Q: What does r2SCAN give for NbRuPdPt [Pmmm]?
A: The field gradient Vzz (Nb) is -1.48 ×10²¹ V/m², the quadrupole coupling size (Nb) is 11.5 MHz, the highest NQR line (Nb) is 1.91 MHz, the field gradient Vzz (Ru) is -4.33 ×10²¹ V/m² and the field gradient's asymmetry (Ru) is 0.60.

Q: What does HSE06 give for Zn2(O2)F4 [C2/m]?
A: The theoretical least direct gap is 5.05 eV.

Q: What does revTPSS give for GaAs?
A: The longitudinal speed of sound is 4.84 km/s, the transverse speed of sound is 2.84 km/s and the Debye temperature is 328 K.
Experimentally, it has a longitudinal speed of sound of 5.24 km/s, a transverse speed of sound of 3.35 km/s (single crystal, 300 K, piezoelectrically active shear mode) and a Debye temperature of 360 K (effective value at 300 K).

Task: estimate the r2SCAN+rVV10 result for Rb<sub>3</sub>K<sub>4</sub>AgBr<sub>8</sub> [C2/m].
Answer: electron mass (at 8° from c) 0.41 m_e, electron mass (along b) 0.42 m_e and electron mass (at 8° from the normal to the bc plane) 0.46 m_e

Q: What does r2SCAN+rVV10 with HSE06 band edges give for a lithium substitutional on cadmium in CdInSbTe [R3m] (in the growth regime where the defect forms most readily)?
A: The formation energy with Fermi level in mid gap is 0.47 eV.

Q: What does LDA give for the (10-11) surface of Rb3Au3Zn4 [P-3m1]?
A: The work function is 2.92 eV.

Q: What does r2SCAN+rVV10 with dielectric-dependent hybrid r2SCAN band edges give for a cubic ZnTe(110)/tetragonal AlInAs<sub>2</sub>(100) [zincblende (110)] junction (remark: not checked against measurements)?
A: The valence offset (film less substrate) is -0.08 eV and the conduction offset (film less substrate) is 0.63 eV.

Task: estimate the HSE06 result for KBCF6 [P21/c].
Answer: theoretical band gap 9.19 eV

Q: What does r2SCAN+rVV10 and r2SCAN give for Sr<sub>3</sub>As<sub>4</sub> [Fdd2]?
A: The largest longitudinal e is 0.22 C/m², the largest longitudinal d is 4.0 pC/N, the largest shear d is 8.7 pC/N, the size of hydrostatic d is 2.2 pC/N, the largest longitudinal g is 27.9 mV m/N and the largest thickness coupling k2 is 0.5 %.

Q: What does LDA give for ordered CdSe<sub>0.5</sub>Te<sub>0.5</sub> [P-4m2] (+1% [100] uniaxial strain)?
A: The theoretical smallest direct gap is 0.327 eV.

Q: What does r2SCAN give for Ca<sub>8</sub>Ir<sub>2</sub>Au [Cm]?
A: The nearest neighbours (Ca–Ir) is 2.86 Å and the nearest neighbours (Ca–Au) is 3.12 Å.

Q: What does SevenNet-0+D3(BJ) (machine-learned potential) give for a 2D form of HfSnS<sub>4</sub> [P2<sub>1</sub>/m] (layer count 1)?
A: The cleavage energy is 0.35 J/m².